First-principles data

crystal, symmetry, method, result
FeCoPdNi, Pmmm, PET-OMat-S (machine-learned potential), unit cell volume 49.20 Å³; number of formula units Z 1
intermetallic Mg3Ir, P6_3/mmc, DFT (r2SCAN), unit cell volume 147.2 Å³; number of atoms in the cell 8
beryllium gallium oxide BeGa2O4, R-3, r2SCAN+rVV10, cell volume V (hexagonal axes) 1391 Å³; number of atoms in the cell 126
MoTaNb4Zr2Ge4, I4mm, hybrid DFT (HSE06), cell volume (24 atoms) 418.8 Å³; volume per atom 17.45 Å³
NaKMg2BiSb, Aem2, hybrid DFT (HSE06), unit-cell volume (Z = 8) 1476 Å³
cadmium indium oxide Cd2In2O5, R3m, hybrid DFT (HSE06), "unit cell volume (hexagonal axes, 27 atoms) 395.1 Å³"
chromium iron boride CrFeB, C2/m, DFT (r2SCAN), cell volume (12 atoms) 112.7 Å³
LaTaO4 (lanthanum tantalate), I4_1/amd, DFT (r2SCAN), unit cell volume 397.2 Å³; number of formula units Z 4; volume per atom 16.55 Å³
NiPdPtZr3Si3, P-62m, DFT (r2SCAN), cell volume 293.2 Å³; number of atoms in the cell 18
intermetallic CoNi3Al2, P2/m, DFT (r2SCAN), cell volume 68.67 Å³; number of formula units Z 1
zirconium iridium hydride ZrIrH7, C2/m, DFT (r2SCAN), cell volume (Z = 4) 349.6 Å³
Hf2GeO2, P-1, DFT (r2SCAN), conventional cell volume (Z = 16) 1220 Å³
YSbO3, P2_1/c, DFT (r2SCAN), cell volume 335.4 Å³; number of atoms in the cell 20
copper indium sulfide CuIn5S8, F-43m, DFT (r2SCAN), unit-cell volume (Z = 4) 1235 Å³
Ti3SiN2, P63/mmc, DFT (r2SCAN), cell volume V 135.6 Å³; number of atoms in the cell 12; volume per atom 11.30 Å³
intermetallic Fe13Co3, P4/mmm, PET-OMat-S (machine-learned potential), unit cell volume 183.9 Å³; number of formula units Z 1; volume per atom 11.49 Å³
VLi4Cl6F, R3m, r2SCAN+U, cell volume (hexagonal axes) 775.1 Å³; number of formula units Z 3
ordered Cs0.5Rb1.5S, P-4m2, r2SCAN-L, volume of the unit cell (6 atoms) 239.5 Å³
rubidium gallium oxide Rb2Ga4O7, P-31m, DFT (r2SCAN), volume of the conventional unit cell 160.9 Å³; number of atoms in the cell 13
CdLi2GeBr6, R3, DFT-PBEsol, "volume of the conventional unit cell (hexagonal axes, 30 atoms) 759.5 Å³"
lanthanum tungsten boride LaWB4, Cmmm, DFT (r2SCAN), cell volume (24 atoms) 278.4 Å³
scheelite-type BaWO4, I41/a, mBEEF, volume of the unit cell 415.6 Å³; number of atoms in the cell 24
tin cadmium telluride Sn4CdTe5, I4/m, hybrid DFT (HSE06), unit cell volume (Z = 2) 625.2 Å³
titanium germanide Ti2Ge, P6_3/mmc, DFT (r2SCAN), unit cell volume 93.72 Å³; number of atoms in the cell 6
ZrNi2, Fd-3m, RPBE, unit cell volume (Z = 8) 348.2 Å³; volume per atom 14.51 Å³
Fr2Rb6TeSe3, Fmm2, PET-MAD-S 1.6 (machine-learned potential), unit-cell volume 2278 Å³; number of atoms in the cell 48
zirconium aluminum tin carbide Zr4AlSnC2, P-6m2, DFT (r2SCAN), volume of the conventional unit cell 141.8 Å³; number of atoms in the cell 8; volume per atom 17.73 Å³
BiSeBr (bismuth selenobromide), Pmn2_1, r2SCAN+rVV10, cell volume 184.4 Å³; number of formula units Z 2
lithium titanium phosphide LiTi3P4, R-3m, DFT (r2SCAN), "conventional cell volume (hexagonal axes, Z = 3) 393.6 Å³; volume per atom 16.40 Å³"
Mg7Si4O16H2, C2, rev-vdW-DF2, volume of the unit cell 548.1 Å³; number of atoms in the cell 58
cobalt palladium selenide CoPd5Se, P4/mmm, DFT (r2SCAN), unit cell volume 109.4 Å³; number of atoms in the cell 7
silver zinc arsenide Ag5ZnAs, P4/mmm, r2SCAN+SOC, volume of the conventional unit cell 127.6 Å³; number of formula units Z 1; volume per atom 18.23 Å³